- ZrO2-Ta2O5-SiO2-Nb2O5 glass (16.2 mol% Ta2O5, 12 mol% SiO2 and 3.6 mol% Nb2O5, balance ZrO2): r2SCAN+rVV10 (remark: a learned potential made the glass) harmonic heat capacity at 100 K 0.160 J/(g K), harmonic heat capacity at 150 K 0.246 J/(g K), harmonic heat capacity at 200 K 0.313 J/(g K), harmonic heat capacity at 250 K 0.364 J/(g K), harmonic heat capacity at 300 K 0.402 J/(g K), harmonic heat capacity at 400 K 0.452 J/(g K)
- Hf2TaNbN2 (P4mm): r2SCAN crystal density 12.95 g cm⁻³, avg. NN distance r_NN 2.173 angstrom, nearest-neighbor distance averaged over Nb atoms 2.180 angstrom, nearest-neighbor distance averaged over Ta atoms 2.158 angstrom